First-principles data

Compound	Symmetry	Functional	Result
rhombohedral OS3Sc8	R-3m	DFT (r2SCAN)	cell volume (hexagonal axes) 699.5 Å³; number of formula units Z 3
orthorhombic Al2GaP3	Imm2	DFT (PBEsol)	unit-cell volume 244.2 Å³; number of atoms in the cell 12; volume per atom 20.35 Å³
rhombohedral BaS8Zr4	R-3m	DFT (r2SCAN)	unit cell volume (hexagonal axes) 1058 Å³; number of atoms in the cell 39
tetragonal CuGaO6Ti2	P4/mmm	MACE-MPA-0 (machine-learned potential)	volume of the conventional unit cell (10 atoms) 114.3 Å³